Within r²SCAN, YMnRuC2 (I-4m2, no. 119) is found to have a compression modulus of 157 GPa.
Within r²SCAN, Y6GeC2S3 (C2/m, no. 12) is found to have a compression modulus of 94 GPa.
SrMgIr2Ga2 (P-3m1, no. 164) was studied in r²SCAN, where its compression modulus equals 88 GPa.
Ba2Ti11O24 (P1) was studied in r2SCAN+rVV10, where its compression modulus equals 132 GPa.